Calculated properties

[r²SCAN] CrAu2Pd in P4/mmm: unit cell volume (4 atoms) = 64.70 Å³
[r²SCAN] cubic AlP: unit cell volume (8 atoms) = 164.1 Å³